Calculated properties

compound & symmetry & system & theory & remark & result & experiment \\
\hline
monoclinic Hf3NbN4 & C2/c, no. 15 & - & PET-OMat-S (machine-learned potential) & - & energy of formation -1.6 eV/atom & - \\
Li2Mg2Rh2InGa & P-4m2 & - & DFT-r2SCAN & - & states at the Fermi level 0.40 per eV per atom & - \\
monoclinic LaPdCu & C2/m, no. 12 & - & DFT-r2SCAN & - & reflectance (450 nm) 48 %; reflectance (550 nm) 50 %; reflectance (633 nm) 47 %; reflectance (650 nm) 47 % & - \\
monoclinic InSbO4 & P21/c, no. 14 & - & DFT-PBEsol & - & energy of formation -1.6 eV/atom & - \\
monoclinic Pd6Ag3AuSn2 & Cm, no. 8 & - & MACE-MPA-0 (machine-learned potential) & - & transverse speed of sound in a polycrystal 1.786 km/s; elastic Debye temperature 232.8 K & - \\
YPdGa4 & Cmcm & - & DFT-r2SCAN & - & shear modulus 43.6 GPa; Young's modulus 113 GPa; Poisson ratio 0.30; density 7.29 g/cm³; hydrostatic bulk modulus 94.2 GPa; universal anisotropy index 0.35 & - \\
trigonal Mg5O3 & P-3m1, no. 164 & - & DFT-r2SCAN & - & density 2.85 g/cm³; energy above competing phases 26 meV/atom; cohesive energy 4.34 eV/atom; states at Fermi level 0.09 per eV per atom & - \\
monoclinic Mn(OH)Br & C2/m, no. 12 & - & r²SCAN+U+rVV10 & - & field gradient Vzz (Mn) 3.78 ×10²¹ V/m²; field gradient's asymmetry (Mn) 0.48; quadrupole coupling size (Mn) 30.2 MHz; highest NQR line (Mn) 8.70 MHz; field gradient Vzz (O) 10.9 ×10²¹ V/m²; field gradient's asymmetry (O) 0.17 & - \\
rhombohedral LuFe2O4 & R-3m, no. 166 & - & r²SCAN+rVV10 & - & cohesive energy 6.08 eV per atom & - \\
monoclinic HgCN2 & P21/c, no. 14 & - & r²SCAN+rVV10 & - & energy of formation 0.4 eV/atom & HgCN2 (phase not stated): formation enthalpy = 276 kJ/mol (298 K) \\
rhombohedral Pb5S2Se2Te & R3m, no. 160 & +1% [0001] uniaxial strain & AM05 & - & energy relative to the unstrained cell 0.423 meV/atom; uniaxial stress, positive in tension 0.490 GPa & - \\
cubic Li4MgPd6Ag4Si16 & F-43m, no. 216 & - & DFT-r2SCAN & - & computed band gap 0.0 eV & - \\
monoclinic Pb4VO5(BO3) & P21/c, no. 14 & - & DFT-r2SCAN & - & mean electron mass 5.00 m_e & - \\
CaHCl(001) (P4/nmm) with an Ag(100) (Fm-3m) overlayer & - & - & r²SCAN+rVV10 & this method failed a lab check: work of separation & work of separation 0.356 J/m² & - \\
Cu4SnP10 & R3m & S on P's site, site 9b at 0.16 0.84 0.83 & DFT-HSE06 & - & transition level above valence band (+1/0) 1.03 eV; transition level below conduction band (+1/0) 0.01 eV & - \\
cubic Mo3Zn2N & P4132, no. 213 & - & DFT-r2SCAN & - & zero point swelling 0.46 % of volume; volume at 300 K 13.06 Å³/atom; density at 300 K 9.16 g/cm³; static bulk modulus 241 GPa; bulk modulus at 0 K 237 GPa; bulk modulus at 300 K 232 GPa & - \\